At the PET-OMAD-S (machine-learned potential) level, BaCaAuBi (space group F-43m) shows a lowest ω_opt(Γ) (< 0 if imaginary) of 35.16 cm^-1. According to DFT (r2SCAN), Hf₂TiRh₉ (space group P-3m1) has a lowest ω_opt(Γ) (< 0 if imaginary) of 88.76 cm^-1. According to DFT (r2SCAN), Y₂Pd (space group I4/mmm) has a reflectivity at 450 nm of 47 %, a reflectivity at 550 nm of 53 %, a reflectivity at 633 nm of 56 % and a reflectivity at 650 nm of 57 %. At the HSE06+D3(BJ) level, ZrTe2S6 (space group C2/m) (-2% biaxial strain in the (001) plane) (remark: without LO-TO splitting) shows a maximum zone-center phonon frequency (no LO-TO splitting) of 332 cm^-1. At the DFT-PBEsol level, Mn₂ZnGa (space group Fm-3m) shows an elastic stiffness constant C12 of 154.1 GPa, an elastic stiffness constant C44 of 113.6 GPa, a largest local spin magnetic moment μ_spin of 2.340 Bohr magnetons and a ν_H of 0.395. At the DFT (r2SCAN) level, La₄HfN₅ (space group I4) shows a color coordinate L* of 54, a CIELAB a* of -1, a b* of -3 and a C* of 4. According to DFT-PBEsol, Ca₂InSbO₆ (space group C2/m) has a B_0 of 150 GPa. According to DFT (r2SCAN), Co2MnSe4 (space group C2/m) (at 600 K) has a median v_g (heat carriers, highest-κ direction) of 1.8 km/s and a median lifetime of heat-carrying phonons along the direction of highest thermal conductivity of 2.9 ps. According to DFT (r2SCAN), NbPt₂Zn (space group P4/mmm) has a G of 98.4 GPa, a Young's modulus of elasticity of 256 GPa, a Poisson ratio of 0.30, a density of 15 g/cm3, an inverse volume compressibility of 217 GPa and an A_U of 0.50. According to DFT (r2SCAN), CsNbO₃ (cesium niobate) (space group P2₁/c) has a B_0 of 44 GPa. At the DFT (r2SCAN) level, HoTl (space group Pm-3m) shows an enthalpy of formation of -0.4 eV atom⁻¹. At the DFT (r2SCAN) level, MnGaSn (space group I4/mmm) (remark: without LO-TO splitting) shows a maximum zone-center phonon frequency (no LO-TO splitting) of 214 cm^-1. At the GW (G₀W₀@r²SCAN) level, SrCa₅O₆ (space group C2/m) shows a calculated direct gap E_g^dir of 6.61 eV, a renormalisation factor Z at the valence-band maximum of 0.77, a Z_CBM of 0.84, a calculated band gap in the presence of spin-orbit coupling of 6.28 eV and a calculated E_g^dir (with SOC) of 6.61 eV. According to DFT (r2SCAN), WRe₂S₂Se₂Te₂ (space group P3m1) has a density of states N(E) averaged over approximately E_F ± 0.4 eV of 0.519 states/eV per atom. According to r²SCAN+rVV10, Cs₂K₁₂Se₇ (space group P-6) has an occupation n_5p per Cs atom of 6.0, an occupied Cs 5p band center relative to the valence band maximum of -8.57 eV, an occupation n_3p per K atom of 6.0, an occupied K 3p band center relative to the valence band maximum of -13.50 eV, an occupation n_4p per Se atom of 5.4 and an occupied Se 4p band center relative to the valence band maximum of -0.49 eV. At the r²SCAN+rVV10 level, Pm-3m KMgF3(100) on P4mm BaTiO3(100) shows a work per unit area to separate the interface into two free surfaces of 1.88 J m-2, a shortest nearest-neighbour distance across the interface of 2.02 Å and an interface dipole Δ of 1.58 eV. At the r²SCAN+rVV10 level, AgPbBiCl₆ (space group P-31c) shows an occupied Bi 6s band center relative to the valence band maximum of -9.69 eV, an occupation n_6p per Bi atom of 1.8, an occupation n_3p per Cl atom of 5.5 and an occupied Cl 3p band center relative to the valence band maximum of -2.62 eV. According to DFT-PBEsol, MgAgCl3 (space group P-31m) has a cell volume per atom of 23 Å³/atom. At the DFT (r2SCAN) level, Cu₂CdSnSe₂S₂ (space group Fmm2) shows a distance to the convex hull of 20 meV atom⁻¹, a crystal binding energy relative to isolated atoms of 3.37 eV atom⁻¹, a density of 5.28 g/cm3 and a SOC-corrected formation energy of -0.482 eV atom⁻¹. According to r²SCAN+SOC, Au substituting for Rh in HfRh2Zn (space group Fm-3m) (1 in 16) has a density of states N(E) averaged over approximately E_F ± 0.4 eV of 0.391 states/eV per atom. According to r²SCAN+rVV10, PdSe₂Cl₂ (space group C2/m) has an E_exfol of 18.4 meV Å⁻², an exfoliation energy of 64 meV atom⁻¹, a monolayer E_vac − E_VBM of 6.61 eV and a depth of the monolayer conduction band minimum below the vacuum level of 6.29 eV. At the r²SCAN+rVV10 level, cubic FeNi₃ (110) deposited on SiC (110) [F-43m] (remark: this method failed a lab check: work of separation) shows a work per unit area to separate the interface into two free surfaces of 3.63 J m-2. At the DFT (r2SCAN) level, Ta₂Ru₅B₂P (space group P4/mbm) shows an occupation n_5d per Ta atom of 3.7, a tantalum 5d band centre (filled states only, Fermi level at zero) of -3.35 eV, an occupation n_4d per Ru atom of 7.2, a ruthenium 4d band centre (filled states only, Fermi level at zero) of -3.57 eV, an occupation n_2p per B atom of 2.5 and a boron 2p band centre (filled states only, Fermi level at zero) of -5.05 eV. At the r²SCAN+U level, Sr₂InMoO₆ (space group P2₁/c) shows a bandgap pressure coefficient α_P of -6.8 meV/GPa, a calculated band-gap deformation potential dE_g/d ln V of 1.06 eV, a calculated V(∂E_g^dir/∂V) of 1.15 eV, a d ln M/d ln V of 0.28 and an inverse volume compressibility of 156 GPa. At the optB88-vdW level, V_Al× (next to 9 Al, 2 Ca and 1 Rh) in CaRhAl₁₁ (space group P-1) (26-atom cell, from the pure elements) (remark: doubtful: it includes the strain energy of another functional's geometry) shows a formation energy E_f of 0.2 eV. According to PBE+U, magnetite (iron(II,III) oxide) has a magnetic moment of 0.6 μ_B/atom. When it is measured, the saturation moment per atom is 0.586 μB (inverse spinel, low temperature). At the r²SCAN+U and HSE06 level, GaGeMoO₆ (space group P4₂nm) (remark: signs depend on the cell's orientation) shows a piezoelectric charge coefficient d15 of 1.1 pC/N, a piezoelectric charge coefficient d31 of 0.6 pC/N and a piezoelectric charge coefficient d33 of -1.2 pC/N. According to hybrid DFT (HSE06), Mg₂VN₃ (space group Cmc2₁) has a lattice contribution to the thermal conductivity at 300 K, maximum over all directions (Boltzmann transport, HSE06) of 36.60 W m⁻¹ K⁻¹. According to r²SCAN+rVV10, Cd₂(BF₄)As (space group I-42d) has a magnetic moment of 0.0 μ_B/atom. According to r²SCAN+rVV10 shifted to the HSE06 gap, Cs4Rb2SbAs (space group P-6m2) has a calculated absorption onset relative to the band gap of 0.36 eV, a lowest photon energy with direct absorption coefficient α_dir ≥ 10 μm⁻¹ of 1.52 eV, an absorption coefficient at 589 nm from direct transitions of 26 per μm and a theoretical maximum power conversion efficiency of a 0.5 μm thick solar cell from direct absorption of 13.0 %. According to hybrid DFT (HSE06), W₂RhAl (space group I4/mmm) has a density of states N(E) averaged over approximately E_F ± 0.2 eV of 0.540 states/eV per atom and an average band velocity magnitude at E_F of 6.751 10⁵ m/s. At the DFT (r2SCAN) level, TaW₂Cr (space group F-43m) shows a B_0 of 274 GPa.